When CuNi(SO4)2 (P21/c) is calculated with r²SCAN+U, the E above hull is 0.0 meV/atom and the crystallographic density Dx is 3.86 g/cc. We ran r²SCAN+U on Fe3OF5 (P21) and found that its E above hull is 44 meV/atom and its crystallographic density Dx is 4.35 g/cc. When Ba3Ni (Cmcm, #63) is calculated with r²SCAN+rVV10, the E above hull is 106 meV/atom, the crystal binding energy relative to isolated atoms is 2.79 eV per atom and the crystallographic density Dx is 4.54 g/cc. When Suzuki phase Na6CdCl8 is calculated with r2SCAN, the E above hull is 0.0 meV/atom, the crystal binding energy relative to isolated atoms is 3.15 eV per atom and the crystallographic density Dx is 2.51 g/cc. We ran r2SCAN on Mg2Cr3TiS8 (R-3m, #166) and found that its E above hull is 27 meV/atom, its crystal binding energy relative to isolated atoms is 4.34 eV per atom and its crystallographic density Dx is 3.15 g/cc. When C6H18Cl4MnN2 (P21/c) is calculated with r²SCAN+rVV10, the E above hull is 47 meV/atom, the crystal binding energy relative to isolated atoms is 3.93 eV per atom and the crystallographic density Dx is 1.54 g/cc. When K2AgFeF6 (Fm-3m) is calculated with r²SCAN+U, the E above hull is 19 meV/atom and the crystallographic density Dx is 3.75 g/cc. We ran r2SCAN on CuCoZrS4 (Imma) and found that its E above hull is 71 meV/atom, its crystal binding energy relative to isolated atoms is 4.69 eV per atom and its crystallographic density Dx is 4.54 g/cc. When Li2GdIO6 (R-3, #148) is calculated with r2SCAN, the E above hull is 0.0 meV/atom, the crystal binding energy relative to isolated atoms is 4.42 eV per atom, the crystallographic density Dx is 5.54 g/cc and the formation energy with SOC is -1.867 eV per atom. We ran r2SCAN on Ba2(O2)F2 (C2/m, #12) and found that its E above hull is 43 meV/atom, its crystal binding energy relative to isolated atoms is 5.01 eV per atom and its crystallographic density Dx is 5.06 g/cc. We ran r2SCAN on strontium peroxide (P4_2/mnm, #136) and found that its E above hull is 84 meV/atom, its crystal binding energy relative to isolated atoms is 4.51 eV per atom and its crystallographic density Dx is 4.34 g/cc. As measured, SrO2 (tetragonal, I4/mmm) has a density of 4.71 g/cm³ (X-ray density). When Tl6RuF12 (P-1, #2) is calculated with r2SCAN, the E above hull is 43 meV/atom, the crystal binding energy relative to isolated atoms is 3.52 eV per atom, the crystallographic density Dx is 7.03 g/cc and the formation energy with SOC is -1.924 eV per atom. We ran r²SCAN+rVV10 on LiNO3·3H2O (Cmcm, #63) and found that its E above hull is 1 meV/atom, its crystal binding energy relative to isolated atoms is 3.75 eV per atom and its crystallographic density Dx is 1.69 g/cc. In the lab, it shows a density of 1575 kg/m³. We ran r2SCAN on EuMnOSe (Cmc2_1, #36) and found that its E above hull is 16 meV/atom, its crystal binding energy relative to isolated atoms is 4.80 eV per atom and its crystallographic density Dx is 5.99 g/cc. We ran r2SCAN on K2FeC4O4 (Fddd, #70) and found that its E above hull is 330 meV/atom, its crystal binding energy relative to isolated atoms is 5.36 eV per atom and its crystallographic density Dx is 2.23 g/cc. When UP2O8Cl (C2/m, #12) is calculated with r2SCAN, the E above hull is 58 meV/atom, the crystal binding energy relative to isolated atoms is 5.37 eV per atom, the crystallographic density Dx is 3.75 g/cc and the formation energy with SOC is -2.367 eV per atom. When C24H20N2O12 (P-1, #2) is calculated with r²SCAN+rVV10, the E above hull is 168 meV/atom, the crystal binding energy relative to isolated atoms is 5.23 eV per atom and the crystallographic density Dx is 1.65 g/cc. When ordered Rb1.5K0.5FeO4 (P-3m1, #164) is calculated with r²SCAN+U, the E above hull is 77 meV/atom and the crystallographic density Dx is 3.47 g/cc. When Sr6Se5S (C2/m, #12) is calculated with r²SCAN+rVV10, the E above hull is 4 meV/atom, the crystal binding energy relative to isolated atoms is 4.75 eV per atom and the crystallographic density Dx is 4.41 g/cc. When AlPSe3S (P1, #1) is calculated with r²SCAN+rVV10, the E above hull is 10 meV/atom, the crystal binding energy relative to isolated atoms is 3.60 eV per atom and the crystallographic density Dx is 3.63 g/cc. We ran r2SCAN on Gd5Ru2O12 (C2/m, #12) and found that its E above hull is 0.0 meV/atom, its crystal binding energy relative to isolated atoms is 6.44 eV per atom and its crystallographic density Dx is 7.59 g/cc. When K2YPuO4 (P2/m, #10) is calculated with r2SCAN, the E above hull is 5 meV/atom, the crystal binding energy relative to isolated atoms is 5.42 eV per atom, the crystallographic density Dx is 5.91 g/cc and the formation energy with SOC is -2.854 eV per atom. We ran r²SCAN+rVV10 on Fr2YInI6 (Fm-3m, #225) and found that its E above hull is 45 meV/atom, its crystallographic density Dx is 4.79 g/cc and its formation energy with SOC is -1.424 eV per atom. When Zn(NO3)2·2H2O (P2_1/c, #14) is calculated with r²SCAN+rVV10, the E above hull is 0.0 meV/atom, the crystal binding energy relative to isolated atoms is 3.73 eV per atom and the crystallographic density Dx is 2.70 g/cc.